[r²SCAN+U] Ge2V2O7 (C2/c, No. 15): bulk elastic modulus = 100 GPa
[v2-sregTM] AlCu2Co2Ir (Imm2, No. 44), at p = 3 GPa: total magnetic moment per atom = 0.5 Bohr magnetons per atom
[hybrid DFT (HSE06)] NiSrBa2O4 (C2/c, No. 15): density = 5.763 g/cm3, mean nearest-neighbour (NN) spacing = 2.245 Å, unit-cell parameter a = 11.66 Å, b-axis length = 7.662 Å, c = 7.110 Å, β (conventional cell) = 118.4 deg
[DFT (r2SCAN)] Ga4NiDy (Cmcm, No. 63): enthalpy of formation = -0.6 eV/atom
[hybrid DFT (HSE06)] SnReF6 (Fm-3m): calculated smallest direct band-gap energy E_g,dir = 4.17 eV
[HSE06+D3] WSe2 (P63/mmc): total magnetic moment per atom = 0.0 Bohr magnetons per atom
[hybrid DFT (HSE06)] Cs5HBr4 (Fmmm, No. 69), S substitutional on Br (site 2 of 2), on 1 of 12 sublattice sites (remark: doubtful: the cells may differ in a second way, such as a distortion that only some of them made, so their differences needn't come from the stated change): calculated largest eigenvalue gap in the neighborhood of the Fermi level = 2.842 eV, calculated HOMO-LUMO gap = 0.000 eV
[r²SCAN+rVV10] SrBaSbI (R3m, No. 160): energy above hull (E_hull) = 47 meV/atom, cohesive energy per atom = 3.69 eV/atom, density = 4.62 g/cm3, ΔH_f (incl. SOC) = -1.575 eV/atom
[DFT (r2SCAN)] AmBa4O5 (I4, No. 79): N(E_F) = 0.17 per eV per atom
[r²SCAN+U+rVV10 fit to orders] Fe(OH)2 (P-3m1), transition: Néel: T_N^MF (total-energy mapping) = 30 K, Curie-Weiss temperature from energy mapping = 23 K, spin-wave bandwidth (total-energy mapping method) = 6 meV, spin-wave velocity (total-energy mapping) = 0.40 km/s [measured: Curie-Weiss temperature 30 K (powder)]
[r²SCAN+U] NiCm2SnO6 (P21/c): magnitude of the Ni spin magnetic moment with spin-orbit coupling = 1.71 μB, Cm-site μ_spin magnitude (incl. SO coupling) = 6.20 μB
[DFT (r2SCAN)] Mg2Hf2Ir3 (R-3m): ρλ along the worst axis = 22.1 ×10⁻¹⁶ Ω m²
[r²SCAN shifted to the HSE06 gap] NaTlS2 (R-3m): calculated absorption onset energy minus bandgap = 0.69 eV, direct-transition absorption onset at α = 10 × 10⁴ cm⁻¹ = 2.80 eV, α_dir(589 nm) = 0.68 per μm, limiting efficiency of a 0.5-micrometre-thick solar cell based on the direct absorption spectrum = 14.5 %
[r²SCAN+U] V0.75Mn0.25O2 (Pmma, No. 51), configurationally random alloy: average magnitude of the local Mn spin moment (atomic spheres) = 2.62 μB, average magnitude of the local V spin moment (atomic spheres) = 0.82 μB
[hybrid DFT (HSE06)] Al2Ca3N4 (C2/c, No. 15): enthalpy of formation = -1.2 eV/atom
[DFT (r2SCAN)] Ir2Mo (Pnma, No. 62): 11 component of the elastic stiffness tensor in Voigt notation = 591 GPa, 12 component of the elastic stiffness tensor in Voigt notation = 223 GPa, 13 component of the elastic stiffness tensor in Voigt notation = 213 GPa, 22 component of the elastic stiffness tensor in Voigt notation = 681 GPa, 23 component of the elastic stiffness tensor in Voigt notation = 210 GPa, 33 component of the elastic stiffness tensor in Voigt notation = 597 GPa
[DFT (r2SCAN)] BiIn2TaO8 (Cmmm): principal EFG component V_zz at the Bi site = -31.6 ×10²¹ V/m², quadrupole asymmetry parameter for bismuth = 0.69, Bi quadrupolar coupling constant C_Q (absolute value) = 323 MHz, frequency of the uppermost Bi NQR line = 51.7 MHz, principal EFG component V_zz at the In site = -5.31 ×10²¹ V/m², quadrupole asymmetry parameter for indium = 0.61
[r²SCAN + SOC] Ge2SiS6 (Ibam, No. 72), CB electrons: 600 K Seebeck coefficient when doped to 1e+18 carriers per cubic centimeter = -655 μV/K, 600 K Seebeck coefficient when doped to 1e+19 carriers per cubic centimeter = -457 μV/K, 600 K Seebeck coefficient when doped to 1e+20 carriers per cubic centimeter = -261 μV/K, 600 K Seebeck coefficient when doped to 1e+21 carriers per cubic centimeter = -90 μV/K
[HSE06, on the structure from r²SCAN+U, of the electrons alone, at long wavelengths] TiCuGd2O6 (P21/m, No. 11): n_max − n_min = 0.059, optical refractive index = 2.227
[hybrid DFT (HSE06)] Zr2CO (Pmma, No. 51): calculated energy band gap = 0.0 eV
[r²SCAN+U+rVV10] CsTmMnCl6 (P312): N_v at 300 K = 7.9e+20 cm⁻³, E(VB) − E(VB−1) in the spin channel of the valence-band maximum = 0.00 eV, energy separation between the spin-up and spin-down valence-band maxima = 1.05 eV
[r²SCAN+rVV10] a-Ge36Te35Se29 (at.%) (remark: a learned potential made the glass; this method failed its lab check; its conductivities tend to be low): Allen–Feldman thermal conductivity κ_AF at 300 K = 0.141 W/m-K, thermal diffusivity α at 300 K = 0.112 mm²/s
[r²SCAN+rVV10] SiO2 (101) (P41212) deposited on hexagonal Co (0001) (remark: an idealized interface; this method failed its lab check): inverse interface capacitance (electronic and ionic response) = -2.5 m²/F, static EOT adder with relaxed ions = -0.9 Å
[HSEsol] ordered In0.75Ga0.25Sb (I-42m, No. 121), [110] axis strained uniaxially by +2% (remark: doubtful: the gap is so narrow that the bands may be crossed or inverted): calculated lowest direct bandgap = 0.139 eV
[r²SCAN + SOC] Co7Fe (Cmmm, No. 65): magnetocrystalline anisotropy constant = 0.12 MJ/m³, magnetic anisotropy ΔE = 0.0079 meV per magnetic atom, magnetocrystalline anisotropy field μ₀H_A = 0.14 T, magnetic hardness parameter κ = 0.19, upper limit of the energy product = 215 kJ/m³, magnetization due to electron spin = 2.06 T
[DFT (r2SCAN)] Rh2O3(II)-type In2O3 (010) surface, outermost layer O, subsurface 2 O, from the bulk band edges: surface ionisation energy = 7.6 eV [measured: In2O3 (Ia-3): surface ionisation energy 8.15 eV]
[DFT (r2SCAN)] Dy2BaO4 (Pnma, No. 62), at 300 kelvin: force from third-order IFCs as % of that from second-order IFCs at classical thermal displacements = 15, four-phonon percentage of the total scattering rate of heat-carrying phonons = 5, off-diagonal contribution to lattice thermal conductivity in percent = 7
[DFT (r2SCAN)] CuZr2Si (P21/m, No. 11): 11 component of the elastic stiffness tensor in Voigt notation = 268 GPa, 12 component of the elastic stiffness tensor in Voigt notation = 78.6 GPa, 13 component of the elastic stiffness tensor in Voigt notation = 87.7 GPa, 22 component of the elastic stiffness tensor in Voigt notation = 218 GPa, 23 component of the elastic stiffness tensor in Voigt notation = 119 GPa, 33 component of the elastic stiffness tensor in Voigt notation = 193 GPa
[DFT (r2SCAN)] VB3 (Amm2, No. 38): unscreened free-carrier plasma energy ħω_p = 4.09 eV, minimum principal-axis bare plasma energy ħω_p,min = 3.26 eV, localised surface plasmon Q factor (−ε_1/ε_2) for 633 nm light = 0.05, α_s (opaque sample) = 40 %, daylight transmittance of a 10 nm film = 25 %, spectral width of the indefinite-permittivity range = 0.00 eV
[DFT (r2SCAN)] Al4Ga2CuLa (P4/mmm, No. 123), constrained to the LaAuGa2Al4 lattice: average DOS within approximately ±0.2 eV of the Fermi level = 0.239 states/eV per atom
[r²SCAN+rVV10] a-ZrO2–Al2O3–Ta2O5 (63.9 mol% ZrO2, 19.7 mol% Al2O3, 16.3 mol% Ta2O5) (remark: a learned potential made the glass; this method failed its lab check; its conductivities tend to be low): Allen–Feldman thermal conductivity κ_AF at 300 K = 0.924 W/m-K, thermal diffusivity α at 300 K = 0.378 mm²/s
[r²SCAN+rVV10] Cu2GeTeSe2 (Imm2), (112) surface: surface energy γ = 0.6 J m-2